Calculated properties

Ag2 Cl6 Pb1 Sr1 [R3̄, No. 148] | LDA | unit cell volume (hexagonal axes, Z = 3): 768.9 Å³
epsilon-TeI₄ | rev-vdW-DF2 | unit cell volume: 3337 Å³ | number of atoms in the cell: 80
cubic BAs | PBEsol0 | unit cell volume (8 atoms): 106.8 Å³
Al1 B4 N5 [I4̄m2, No. 119] | HSE06 | unit cell volume: 132.5 Å³ | number of atoms in the cell: 20
Ag5 La2 Zn12 [R3̄m, No. 166] | r2SCAN | unit cell volume (hexagonal axes, 57 atoms): 994.6 Å³
B2 Np1 Si1 [R3̄m, No. 166] | LDA | unit cell volume (hexagonal axes, 36 atoms): 509.9 Å³ | volume per atom: 14.16 Å³
B4 C1 O6 Si1 [F4̄3m, No. 216] | r2SCAN | unit cell volume (Z = 4): 356.2 Å³
As1 In1 K1 [C2/m, No. 12] | PBEsol | unit cell volume: 366.1 Å³ | number of atoms in the cell: 12
Be₂Ga₂V₆O₂₀·H₂O [P1, No. 1] | r2SCAN | unit cell volume: 566.6 Å³ | number of atoms in the cell: 33 | volume per atom: 17.17 Å³
RbSc2Ti3N6 [P3m1] | r2SCAN | unit cell volume: 138.0 Å³ | number of atoms in the cell: 12
Cs1 Rb1 S2 Sn1 Te1 [C2/m, No. 12] | r²SCAN+rVV10 | unit cell volume: 888.7 Å³ | number of atoms in the cell: 24
As1 B3 P1 Sb1 [P3m1, No. 156] | r2SCAN | unit cell volume (6 atoms): 86.79 Å³